Calculated properties

| crystal | symmetry | method | result |
|---|---|---|---|
| Mn2AlB2 MAB phase | Cmmm | SevenNet-l3i5 (machine-learned potential) | unit cell volume 90.95 Å³; number of formula units Z 2 |
| TbN | Fm3̄m | PET-OMat-S (machine-learned potential) | unit cell volume 120.8 Å³; number of atoms in the cell 8 |
| Ba₂Au₂Al₆Ge₃ | I4mm | DFT-r2SCAN | unit cell volume 573.0 Å³; number of atoms in the cell 26 |
| NbB | Fm3̄m | MS-PBEl | volume of the unit cell (Z = 4) 97.48 Å³; volume per atom 12.18 Å³ |
| tetragonal SrTiO₃ | I4/mcm | r2SCAN+D3(BJ)-ATM | volume of the unit cell 236.7 Å³; number of atoms in the cell 20 |
| HgZnGeS4 | I-4 | DFT-HSE06 | unit cell volume 330.4 Å³; number of formula units Z 2; volume per atom 23.60 Å³ |
| NaLi₃SrP₂ | R3m | DFT-r2SCAN | volume of the unit cell (hexagonal axes) 410.8 Å³; number of formula units Z 3 |
| LaAuIn4 | Cmcm | DFT-r2SCAN | cell volume 602.4 Å³; number of atoms in the cell 24 |
| KMgPCl₆ | P312 | DFT-r2SCAN | conventional cell volume (9 atoms) 245.6 Å³ |
| Pt₁₁Ge₆ | C222 | DFT-r2SCAN | cell volume V 587.2 Å³; number of atoms in the cell 34 |
| KNa₂Au₃As₂ | R3̄m | PET-OMAD-S (machine-learned potential) | unit-cell volume (hexagonal axes, 24 atoms) 563.7 Å³ |
| GaInS₂ | R3m | DFT (LDA) | cell volume V (hexagonal axes) 231.1 Å³; number of atoms in the cell 12 |
| Mg₄TiPd₅ | P4/mmm | DFT-r2SCAN | volume of the unit cell (10 atoms) 156.7 Å³ |
| Er₆Fe₁₆Si₇ | Fm3̄m | DFT-PBE | volume of the conventional unit cell (116 atoms) 1605 Å³ |
| In₅GaPAs₅ | P3m1 | GFN1-xTB (tight binding) | cell volume V 322.2 Å³; number of formula units Z 1; volume per atom 26.85 Å³ |
| K₃C₄S | R3̄m | r2SCAN+rVV10 | conventional cell volume (hexagonal axes, 96 atoms) 2285 Å³ |